First-principles data

1. La$_{2}$(C$_{3}$H$_{2}$O$_{6}$)$_{3}$·6H$_{2}$O (space group R32): r2SCAN+rVV10 Pugh's ductility index (B/G) 3.03, longitudinal sound velocity 4.89 km s⁻¹, transverse sound velocity 2.34 km s⁻¹, mean acoustic wave velocity 2.63 km s⁻¹, Θ$_{D}$ 354 K, minimum lattice thermal conductivity 1.1 W/m-K
2. CuZnP2O7 (space group P21/c): r2SCAN+U minimum P–O interatomic distance 1.50 Å, minimum Cu–O interatomic distance 1.93 Å, minimum Zn–O interatomic distance 2.02 Å
3. Ba$_{2}$C$_{4}$Sc (space group I4/mmm): SevenNet-l3i5 (machine-learned potential) elastic modulus C$_{44}$ 5.40 GPa, ν (Hill average) 0.334
4. CaNi$_{2}$Si$_{2}$ (space group P4/nmm): DFT (r2SCAN) cell volume per atom 14.9 Å³ per atom
5. BaS$_{4}$Sb$_{2}$ (space group P2$_{1}$/c): r2SCAN+rVV10 one-dimensional r.m.s. amplitude of vibration of barium atoms at 298 K 0.120 Å, one-dimensional r.m.s. amplitude of vibration of antimony atoms at 298 K 0.118 Å, one-dimensional r.m.s. amplitude of vibration of sulfur atoms at 298 K 0.125 Å
6. O$_{12}$P$_{4}$V (space group C2/m): r2SCAN+U magnetic moment 0.06 Bohr magnetons per atom
7. Be$_{4}$Pb$_{2}$S$_{3}$Se$_{3}$ (space group P3m1), in the unit cell of Hg$_{2}$Be$_{4}$S$_{3}$Se$_{3}$: DFT (r2SCAN) min. optical phonon freq. at Γ (imag. as negative) -64.41 cm^-1
8. Br$_{7}$STa$_{3}$ (space group Cm), evaluated at temperature T = 300 K: r2SCAN+rVV10 median v$_{g}$ of heat-carrying phonons along the direction of lowest κ 1.2 km s⁻¹, median lifetime of the phonons responsible for heat conduction along the hardest heat-flow direction 46 ps
9. P63/mmc Mo2GaC(0001) on I4/mcm Ta2Si(112): r2SCAN+rVV10 ideal work of separation 5.30 J/m^2, shortest distance across the interface 2.54 Å, work function of Mo$_{2}$GaC minus that of Ta$_{2}$Si 0.794 eV
10. Li2AgAsI6 (space group R3): r2SCAN+rVV10 number of electrons in occupied 4d states per Ag atom 9.9, occupied Ag 4d band center relative to the valence band maximum -2.99 eV, number of electrons in occupied 4s states per As atom 2.0, occupied As 4s band center relative to the valence band maximum -10.35 eV, number of electrons in occupied 4p states per As atom 2.7, number of electrons in occupied 5p states per I atom 5.4
11. CdS$_{2}$Sn (space group P4/mmm): rev-vdW-DF2 cell volume per atom 23.1 Å³ per atom
12. BaRuRhAs2 (space group I-4m2): DFT (r2SCAN) electronic density of states at the Fermi level N(E$_{F}$) 0.41 per eV per atom